First-principles data

orthorhombic Ca$_4$Ni$_3$Ga [Pmm2] was studied in DFT-r2SCAN, where its resistivity times mean free path along worst axis equals 89.2 ×10⁻¹⁶ Ω m².

Within DFT-r2SCAN, monoclinic Ni$_4$Ir$_3$Zn [C2/m] is found to have a magnetisation of 0.39 T and a spin polarisation at Fermi level of -27 %.

Within DFT-r2SCAN, trigonal RbKHgF$_6$ [P3m1] is found to have a mean Bader basin volume (Rb) of 23.3 Å³, a mean Bader basin volume (K) of 19.5 Å³, a mean Bader basin volume (Hg) of 14.0 Å³ and a mean Bader basin volume (F) of 15.0 Å³.

Within r²SCAN + SOC, monoclinic BiInSeS$_2$ [P2$_1$/m] is found to have a valence spin splitting of 0.00 meV, a valence spin splitting coefficient α of 0.00 eV Å, a conduction spin splitting of 0.00 meV and a conduction spin splitting coefficient α of 0.00 eV Å.

Within r²SCAN+rVV10, tetragonal C$_8$H$_4$CuN$_4$NiS$_4$ [P4$_2$/mmc] is found to have a width of hyperbolic range of 0.23 eV and a mean interband ε2 from 800 to 2500 nm of 1.6.

orthorhombic SrPtAu$_2$In [Imm2] was studied in DFT-r2SCAN, where its states at the Fermi level equals 0.40 per eV per atom.

Within r²SCAN+rVV10, Ba8AgAs5 [I-4] is found to have a calculated band gap of 1.18 eV.

Within DFT-PBEsol, tetragonal YAu$_2$Ga$_2$ [I4/mmm] is found to have a volume of 19.3 Å³ per atom.

trigonal ordered ZnS$_{0.8}$Te$_{0.2}$ [P3m1] was studied in DFT-HSE06, where its calculated smallest direct gap equals 1.134 eV.

Within r²SCAN+rVV10, RaTe2 [C2/c] is found to have a mean Bader basin volume (Ra) of 33.8 Å³ and a mean Bader basin volume (Te) of 47.9 Å³.

monoclinic KNiMnS$_3$ [P2$_1$/m] was studied in DFT-HSE06, where its calculated band gap equals 0.00 eV.

Within DFT-r2SCAN, tetragonal Nb$_5$WMn$_4$ [P4/mmm] is found to have a resistivity times mean free path along worst axis of 16.6 ×10⁻¹⁶ Ω m².